DD-RSH-CAM predicts that interstitial C in WO3 [P21/c] has an average phonon energy for hole capture in charge state +3 of 81 meV and an emission bandwidth at 300 K for hole capture by a center of charge +3 of 0.57 eV.